Formula  Space group  Method  Result
tetragonal AuPd6Zn  P4/mmm  r²SCAN  electrons per atom (filled shells, Pd 4d) 9.4; band centre from the Fermi level (filled shells, Pd 4d) -2.47 eV; electrons per atom (filled shells, Au 5d) 9.7; band centre from the Fermi level (filled shells, Au 5d) -4.15 eV; electrons per atom (filled shells, Zn 3d) 10; band centre from the Fermi level (filled shells, Zn 3d) -6.96 eV
RbKHgF6  P3m1  r²SCAN  electrons per atom (filled shells, Rb 4p) 6.0; band centre from the valence band top (filled shells, Rb 4p) -6.98 eV; electrons per atom (filled shells, K 3p) 6.0; band centre from the valence band top (filled shells, K 3p) -10.03 eV; electrons per atom (filled shells, Hg 5d) 9.3; band centre from the valence band top (filled shells, Hg 5d) -5.59 eV
monoclinic MgS17Th8  C2/m  r²SCAN  electrons per atom (filled shells, Th 6d) 2.2; electrons per atom (filled shells, Th 5f) 0.6; band centre from the valence band top (filled shells, Th 5f) -1.78 eV; electrons per atom (filled shells, S 3p) 4.6; band centre from the valence band top (filled shells, S 3p) -2.22 eV
triclinic C10H10Cl2N6O  P-1  r²SCAN+rVV10  electrons per atom (filled shells, C 2p) 2.7; band centre from the valence band top (filled shells, C 2p) -5.41 eV; electrons per atom (filled shells, H 1s) 0.6; band centre from the valence band top (filled shells, H 1s) -6.31 eV; electrons per atom (filled shells, O 2p) 4.7; band centre from the valence band top (filled shells, O 2p) -3.27 eV
trigonal MgNpO6Pt  P-31c  r²SCAN  electrons per atom (filled shells, O 2p) 4.7; band centre from the valence band top (filled shells, O 2p) -3.01 eV
monoclinic As4Hf2Pd4Zr  Pm  r²SCAN  electrons per atom (filled shells, As 4s) 1.5; band centre from the Fermi level (filled shells, As 4s) -12.06 eV; electrons per atom (filled shells, As 4p) 3.7; band centre from the Fermi level (filled shells, As 4p) -4.16 eV
hexagonal Hf5Y  P-62m  r²SCAN  electrons per atom (filled shells, Y 4d) 2.3; band centre from the Fermi level (filled shells, Y 4d) -1.65 eV; electrons per atom (filled shells, Hf 5d) 3.0; band centre from the Fermi level (filled shells, Hf 5d) -1.47 eV
rhombohedral Ba2O6PoTh  R-3  r²SCAN  electrons per atom (filled shells, Po 6p) 1.7; band centre from the valence band top (filled shells, Po 6p) -4.98 eV; electrons per atom (filled shells, O 2p) 5.0; band centre from the valence band top (filled shells, O 2p) -2.70 eV
monoclinic C13H12O5  P21  r²SCAN+rVV10  electrons per atom (filled shells, C 2p) 2.7; band centre from the valence band top (filled shells, C 2p) -4.55 eV; electrons per atom (filled shells, H 1s) 0.7; band centre from the valence band top (filled shells, H 1s) -5.35 eV; electrons per atom (filled shells, O 2p) 4.5; band centre from the valence band top (filled shells, O 2p) -3.65 eV
tetragonal AuIn5Rh4  P4/mmm  r²SCAN  electrons per atom (filled shells, In 5p) 2.0; band centre from the Fermi level (filled shells, In 5p) -4.31 eV
Ba4GeBr3  P2/c  r²SCAN+rVV10  electrons per atom (filled shells, Br 4p) 5.8; band centre from the Fermi level (filled shells, Br 4p) -6.13 eV
monoclinic BaO11P4  P21/c  r²SCAN  electrons per atom (filled shells, Ba 5p) 5.9; band centre from the valence band top (filled shells, Ba 5p) -9.36 eV; electrons per atom (filled shells, P 3p) 1.1; band centre from the valence band top (filled shells, P 3p) -5.71 eV; electrons per atom (filled shells, O 2p) 5.0; band centre from the valence band top (filled shells, O 2p) -2.84 eV
orthorhombic Al3Sc4Sn  Pmm2  r²SCAN  electrons per atom (filled shells, Sn 5p) 3.2; band centre from the Fermi level (filled shells, Sn 5p) -2.69 eV
Cs2LiGdCl6  Fm-3m  r²SCAN+rVV10  electrons per atom (filled shells, Cs 5p) 6.0; band centre from the valence band top (filled shells, Cs 5p) -5.75 eV; electrons per atom (filled shells, Gd 5d) 1.7; electrons per atom (filled shells, Gd 4f) 7.1; band centre from the valence band top (filled shells, Gd 4f) -2.83 eV; electrons per atom (filled shells, Cl 3p) 5.6
monoclinic CdO5PTl  C2/c  r²SCAN  electrons per atom (filled shells, P 3p) 1.1; band centre from the valence band top (filled shells, P 3p) -4.95 eV; electrons per atom (filled shells, O 2p) 5.0; band centre from the valence band top (filled shells, O 2p) -2.72 eV
monoclinic AgCuF4  P21/c  r²SCAN+U  electrons per atom (filled shells, Ag 4d) 9.3; band centre from the valence band top (filled shells, Ag 4d) -2.24 eV; electrons per atom (filled shells, Cu 3d) 9.1; band centre from the valence band top (filled shells, Cu 3d) -2.90 eV; electrons per atom (filled shells, F 2p) 5.7; band centre from the valence band top (filled shells, F 2p) -3.25 eV
orthorhombic AlGeMnO5  Pnnm  r²SCAN+U  electrons per atom (filled shells, Mn 3d) 4.9; band centre from the valence band top (filled shells, Mn 3d) -3.36 eV; electrons per atom (filled shells, Al 3p) 0.6; band centre from the valence band top (filled shells, Al 3p) -4.29 eV; electrons per atom (filled shells, Ge 4s) 0.5; band centre from the valence band top (filled shells, Ge 4s) -8.06 eV
tetragonal Ni2PtTi2  P4/mbm  r²SCAN  electrons per atom (filled shells, Ti 3d) 2.9; band centre from the Fermi level (filled shells, Ti 3d) -2.32 eV; electrons per atom (filled shells, Ni 3d) 8.8; band centre from the Fermi level (filled shells, Ni 3d) -2.47 eV; electrons per atom (filled shells, Pt 5d) 8.9; band centre from the Fermi level (filled shells, Pt 5d) -3.77 eV
triclinic C17H13N3O  P-1  r²SCAN+rVV10  electrons per atom (filled shells, N 2p) 3.3; band centre from the valence band top (filled shells, N 2p) -4.69 eV
YPdSb  P63mc  r²SCAN  electrons per atom (filled shells, Sb 5p) 3.8; band centre from the Fermi level (filled shells, Sb 5p) -3.74 eV
triclinic C17H9F4N  P-1  r²SCAN+rVV10  electrons per atom (filled shells, F 2p) 5.2; band centre from the valence band top (filled shells, F 2p) -6.42 eV
C4H16Cl4CuN6  C2/c  r²SCAN+rVV10  electrons per atom (filled shells, H 1s) 0.5; band centre from the valence band top (filled shells, H 1s) -6.43 eV; electrons per atom (filled shells, Cl 3p) 5.6; band centre from the valence band top (filled shells, Cl 3p) -1.74 eV
columbite-type magnesium metavanadate  -  r²SCAN  electrons per atom (filled shells, V 3d) 2.8; band centre from the valence band top (filled shells, V 3d) -3.47 eV; electrons per atom (filled shells, O 2p) 4.9; band centre from the valence band top (filled shells, O 2p) -2.53 eV
C15H7N3S2  P21/m  r²SCAN+rVV10  electrons per atom (filled shells, C 2p) 2.7; band centre from the valence band top (filled shells, C 2p) -5.27 eV; electrons per atom (filled shells, H 1s) 0.7; band centre from the valence band top (filled shells, H 1s) -6.33 eV; electrons per atom (filled shells, N 2p) 3.5; band centre from the valence band top (filled shells, N 2p) -3.79 eV
monoclinic vanadium diselenide  C2/m  r²SCAN+rVV10  electrons per atom (filled shells, V 3d) 3.8; band centre from the Fermi level (filled shells, V 3d) -2.34 eV; electrons per atom (filled shells, Se 4p) 4.4; band centre from the Fermi level (filled shells, Se 4p) -3.13 eV
cubic AgCuMgPd  F-43m  r²SCAN  electrons per atom (filled shells, Pd 4d) 9.6; band centre from the Fermi level (filled shells, Pd 4d) -2.98 eV; electrons per atom (filled shells, Cu 3d) 9.8; band centre from the Fermi level (filled shells, Cu 3d) -2.49 eV; electrons per atom (filled shells, Ag 4d) 9.9; band centre from the Fermi level (filled shells, Ag 4d) -5.44 eV
trigonal GdO4Rb2Y  P-3m1  r²SCAN  electrons per atom (filled shells, Rb 4p) 5.9; band centre from the valence band top (filled shells, Rb 4p) -10.15 eV; electrons per atom (filled shells, Gd 5d) 1.3; band centre from the valence band top (filled shells, Gd 5d) -1.75 eV; electrons per atom (filled shells, Gd 4f) 7.1; band centre from the valence band top (filled shells, Gd 4f) -1.96 eV
orthorhombic AuGe2P4Si  Fmm2  r²SCAN  electrons per atom (filled shells, P 3p) 3.7; band centre from the Fermi level (filled shells, P 3p) -4.95 eV
tetragonal AsNi9Ti2  P4/mmm  r²SCAN  electrons per atom (filled shells, As 4p) 3.8; band centre from the Fermi level (filled shells, As 4p) -5.79 eV
triclinic F8NaNp2  P-1  r²SCAN+U  electrons per atom (filled shells, Np 6d) 1.0; band centre from the Fermi level (filled shells, Np 6d) -6.30 eV; electrons per atom (filled shells, Np 5f) 3.8; band centre from the Fermi level (filled shells, Np 5f) -1.29 eV; electrons per atom (filled shells, F 2p) 5.5; band centre from the Fermi level (filled shells, F 2p) -5.32 eV
monoclinic C4H11NO2  P21/c  r²SCAN+rVV10  electrons per atom (filled shells, N 2p) 4.1; band centre from the valence band top (filled shells, N 2p) -4.26 eV
hexagonal ordered YSe0.25S0.75  P63/mmc  r²SCAN  electrons per atom (filled shells, Y 4d) 2.2; electrons per atom (filled shells, Se 4p) 4.7; band centre from the Fermi level (filled shells, Se 4p) -4.71 eV; electrons per atom (filled shells, S 3p) 4.6; band centre from the Fermi level (filled shells, S 3p) -5.64 eV